DFT results

* Hf₅Zr₃N₂ in #72: r2SCAN (remark: the magnetic order is undecided) total spin moment per formula unit 0.4 μB
* NbVO₄ in #109: r2SCAN+rVV10 magnetic moment 2.00 μB/formula unit
* B2 ScIr: vdW-DF-cx total magnetic moment per formula unit 0.00 Bohr magnetons
* MnIr2 in P4/mmm: r2SCAN magnetic moment 0.00 μB per formula unit
* TlInF₄ in #15: r2SCAN net magnetic moment 0.00 μB/formula unit
* Ti2MoReRh2C3 in P63mc: r2SCAN net moment 0.00 μB/formula unit
* Y2HfO5 in Cmcm: r2SCAN magnetic moment 0.00 μB/formula unit
* LiTlSe₂ in #122: PBE total magnetic moment per formula unit 0.00 Bohr magnetons
* TlCoTi₂O₆ in #162: r2SCAN magnetic moment per formula unit 0.00 μB
* AgP₂O₆ in #4: r2SCAN total magnetic moment 0.00 μB/formula unit
* BaSrLaFeO₆ in #216: r2SCAN (remark: not the ground state) magnetic moment per formula unit 3.0 μB
* K₂Cd₂AsI₃ in #115: r2SCAN+rVV10 total magnetic moment per formula unit 0.00 μB
* Rb₂UTaO₆ in #225: r2SCAN+U total spin moment per formula unit 0.00 μB
* cubic strontium fluoride in #225: r2SCAN+U+rVV10 magnetic moment per formula unit 0.00 μB
* CaPbBr₄ in #18: rev-vdW-DF2 total spin moment 0.00 μB/formula unit
* KZnHF₂ in #123: HSE06+D3 total spin moment 0.00 μB/formula unit
* La2FeAlO6 in R-3: HSE06 (remark: not the ground state) total spin moment 5.0 μB per formula unit
* CoPdPt₂Cu₁₀ in #6: HSE06 (remark: another spin order may be lower) magnetic moment per formula unit 2.36 μB
* lanthanum(III) tungstate in #113: r2SCAN0 total magnetic moment per formula unit 0.00 Bohr magnetons
* KAs₄O₆I in #191: r2SCAN+rVV10 net magnetic moment 0.00 μB per formula unit
* Sr(OCN)2 in Fdd2: r2SCAN+rVV10 net magnetic moment 0.00 μB per formula unit
* CaMg₇Si₄ in #215: r2SCAN magnetic moment 0.00 μB/formula unit
* Ba₅Cu in #8: r2SCAN magnetic moment 0.82 μB per formula unit
* MnCu₅Sb in #123: OFR2 (remark: another spin order may be lower) total magnetic moment 4.20 μB per formula unit
* SnVS₂Se₂ in #164: HSE06 (remark: another spin order may be lower) magnetic moment 1.00 μB per formula unit
* MgV2P2O10 in C2/m: HSE06 (remark: other calculations of this phase find no net moment) net moment per formula unit 2.00 μB
* Tl₂LiCrH₆ in #164: WC (remark: another spin order may be lower) total spin moment 3.0 μB/formula unit
* AgFeCl₃I in #1: LDA+U (remark: another spin order may be lower) magnetic moment per formula unit 5.00 μB
* Ta₃V₃C in #123: r2SCAN magnetic moment 0.00 μB per formula unit
* Y₆BeSe₅ in #12: r2SCAN magnetic moment per formula unit 0.00 μB
* NaNiTiCl7 in P-1: PBE magnetic moment 1.0 μB/formula unit
* HgCd3As2Br2 in Pmma: r2SCAN magnetic moment per formula unit 0.00 μB